Formula & Symmetry & Method & Remark & Result \\
\hline
half-Heusler NiScSb & - & PBEsol & - & volume of the conventional unit cell (Z = 4) 218.9 Å³; volume per atom 18.24 Å³ \\
Ca2CuAuN & P21/m & r2SCAN & - & volume of the conventional unit cell 195.8 Å³; number of formula units Z 2 \\
Ti$_{5}$Ru$_{6}$W & Cmmm, #65 & r2SCAN+SOC & - & unit cell volume (Z = 2) 347.3 Å³ \\
Li$_{3}$InH$_{8}$N$_{4}$ & I-4, #82 & PBEsol & - & unit cell volume 322.7 Å³; number of formula units Z 2; volume per atom 10.08 Å³ \\
AuPd$_{7}$ & C2/m, #12 & PET-MAD-S 1.6 (machine-learned potential) & - & conventional cell volume 245.1 Å³; number of atoms in the cell 16 \\
VZrHfN$_{3}$ & P3m1, #156 & r2SCAN & doubtful & cell volume 64.88 Å³; number of atoms in the cell 6 \\
SnGeSi4N8 & Pm & PBE & - & cell volume 166.4 Å³; number of formula units Z 1 \\
Ga3P2As & P3m1 & PET-OMat-S (machine-learned potential) & - & volume of the conventional unit cell (Z = 1) 130.9 Å³ \\
TaCl$_{4}$ & P4/mcc, #124 & r2SCAN & - & unit cell volume (Z = 2) 294.9 Å³; volume per atom 29.49 Å³ \\
VCrCl$_{4}$ & P2/m, #10 & r2SCAN+U & - & unit-cell volume 131.5 Å³; number of formula units Z 1; volume per atom 21.91 Å³ \\
Ni$_{2}$MgTe$_{3}$ & P6$_{3}$22, #182 & r2SCAN & - & unit-cell volume (12 atoms) 250.8 Å³ \\
InFe$_{14}$Ge & P4/mmm, #123 & r2SCAN & - & cell volume 201.9 Å³; number of formula units Z 1 \\
MoTa2W3 & Cmm2 & EAM (force field) & - & volume of the unit cell 197.5 Å³; number of formula units Z 2 \\
Ti$_{2}$ScNaO$_{6}$ & R3, #146 & r2SCAN & - & cell volume V (hexagonal axes, 30 atoms) 327.6 Å³ \\
Cu$_{2}$Rh & I4/mmm, #139 & PBEsol & - & unit cell volume 73.04 Å³; number of formula units Z 2 \\
InIr$_{2}$Zr$_{2}$ & P4/mbm, #127 & r2SCAN & - & cell volume 189.7 Å³; number of formula units Z 2 \\